First-principles data

crystal; space group; method; result
zircon-type hafnium silicate; -; PET-OMAD-S (machine-learned potential); "cell volume V 257.2 Å³; number of atoms in the cell 24"
Rb2PdH4; I4/mmm; DFT-PBEsol; "unit cell volume 289.5 Å³; number of formula units Z 2"
Mn-Co-Ir compound MnCoIr₂; #51; DFT-r2SCAN; "unit cell volume 105.5 Å³; number of formula units Z 2"
Rb7NbBi2Sb2; Imma; r2SCAN+rVV10; cell volume V (48 atoms) 2334 Å³
Ba-Sr-Ca-Au compound Ba₂SrCaAu; #123; vdW-DF-cx; "unit cell volume 227.1 Å³; number of atoms in the cell 5"
HfSn₂S₃Se₃; #146; r2SCAN+D3(BJ); volume of the conventional unit cell (hexagonal axes, Z = 3) 668.9 Å³
BaSrCaB₂O₆; #8; r2SCAN+D4; conventional cell volume (Z = 2) 288.6 Å³
Ag; Fm-3m; DFT-r2SCAN; unit cell volume (4 atoms) 69.24 Å³
AgCuO2; C2/m; DFT-r2SCAN; "conventional cell volume (8 atoms) 96.08 Å³; volume per atom 12.01 Å³"
Hf2Zr2SiC2; Cmcm; vdW-DF3-opt2; "unit cell volume 436.8 Å³; number of atoms in the cell 28"
Ba-Rh-Cd compound BaRh₃Cd₂; #191; DFT-r2SCAN; cell volume V (6 atoms) 123.0 Å³
technetium manganese arsenide TcMnAs; #189; DFT-r2SCAN; "conventional cell volume 133.0 Å³; number of formula units Z 3"
strontium actinium oxide SrAc₂O₄; #166; DFT-r2SCAN; "unit cell volume (hexagonal axes) 384.5 Å³; number of atoms in the cell 21"
GaAl₃As₃Sb; #160; PET-OMAD-S (machine-learned potential); "unit-cell volume (hexagonal axes) 584.1 Å³; number of formula units Z 3; volume per atom 24.34 Å³"
Hf-Pt-Ag compound HfPtAg₂; #139; SOGGA; volume of the unit cell (Z = 2) 133.1 Å³
copper manganese titanium selenide Cu₂MnTi₃Se₈; #166; DFT-r2SCAN; "unit cell volume (hexagonal axes, Z = 3) 876.5 Å³; volume per atom 20.87 Å³"